Computed values

With r²SCAN, we obtain for La2Mg4NiIr (Amm2) an electrons per atom (filled shells, Ir 5d) of 8.5 and a band centre from the Fermi level (filled shells, Ir 5d) of -2.36 eV.

With r²SCAN, we obtain for YAgSnS4 (Imma) a highest polar longitudinal frequency of 330 cm-1.

With PBEsol+DMFT, we obtain for BaAg2CuF8 (I-4) (under 5 GPa pressure) a largest lasting moment of a d shell in the paramagnet of 0.979 μB and a largest instantaneous moment of a d shell of 0.992 μB.

Calculations on Ti3NbC2 (R-3m) with HSEsol+SOC yield a volume of 13.0 Å³/atom.

Calculations on interstitial O in Ca2SiB2O7 (P-421m) with r²SCAN with HSE06 band edges yield a zero phonon line (electron capture at charge -1) of 4.60 eV, a relaxation energy (electron capture at charge -1) of 1.91 eV, a mean phonon energy (electron capture at charge -1) of 87 meV, a classical barrier to nonradiative capture (electron capture at charge -1) of 0.95 eV, an emission peak if radiative (electron capture at charge -1) of 2.69 eV and an emission width at 300 K (electron capture at charge -1) of 1.00 eV.

Calculations on TlScS2 (P63/mmc) with HSE06 + spin-orbit coupling yield a undoped conductivity over relaxation time (a, 900 K) of 0.0028 ×10¹⁸ per Ω m s and a undoped conductivity over relaxation time (c, 900 K) of 0.0066 ×10¹⁸ per Ω m s.

With r²SCAN, we obtain for ordered Ge0.25Si0.75 (101) (P-4m2) (top layer GeSi, then 2 Si) a work function of 5.13 eV.

Calculations on KTlOs2O8 (C2/m) with r²SCAN yield an electron density of states mass of 11 m_e, an effective density of conduction states at 300 K of 9.6e+20 per cm³, a distance to the next conduction band of its spin of 0.25 eV, a hole mass of 21 m_e, a hole density of states mass of 19 m_e and an effective density of valence states at 300 K of 2e+21 per cm³.

Calculations on Ba2ErBiO6 (Fm-3m) (on the lattice of Ba2ErSbO6) with r²SCAN yield a density of states within about 0.2 eV of the Fermi level of 0.491 states/eV per atom, a spin polarisation near the Fermi level of -100 % and a largest spin moment on one atom of 2.932 μB.

Calculations on TiPd2Zn (I4/mmm) with r²SCAN yield a resistivity times mean free path along worst axis of 60.4 ×10⁻¹⁶ Ω m².

Calculations on O vacancy in Te2SO7 (Pmn21) (site 2a at 0 0.06 0.91) with DD-RSH-CAM (remark: The perfect crystal gains by a distortion that a defect or a carrier set off in another calculation, so it is probably unstable at 0 K, and these numbers are for the undistorted form) yield a transition level above valence band (+2/0) of 2.59 eV, a transition level below conduction band (+2/0) of 3.03 eV, a transition level above valence band (0/-1) of 3.64 eV and a transition level below conduction band (0/-1) of 1.98 eV.

With r²SCAN+rVV10, we obtain for amorphous Ti–Ta–O (22.9 at.% Ti, 8.9 at.% Ta and 68.2 at.% O) (remark: a learned potential made the glass) an electronic dielectric constant of 5.30 and a static dielectric constant of 27.9.

With r²SCAN, we obtain for In2Ga3AlAs6 (Pmm2) a lowest optical phonon at the zone centre (negative if imaginary) of 48.30 cm⁻¹, a mean lattice thermal conductivity at 300 K of 17.80 W/(m K) and a mean lattice thermal conductivity at 300 K with a single isotope of each element of 17.91 W/(m K).

Calculations on NaRb2TlF6 (R-3) with PBEsol yield a mean electron mass of 0.72 m_e.

Calculations on Sr2CaMoN4 (Pmn21) with r²SCAN yield an energy above hull of 67 meV/atom, a cohesive energy of 4.90 eV/atom and a density of 4.14 g/cm³.

Calculations on Mn2InTaO6 (R3) with evGW@r²SCAN yield a calculated widest gap near the Fermi level of 4.306 eV and a calculated gap between filled and empty levels of 4.306 eV.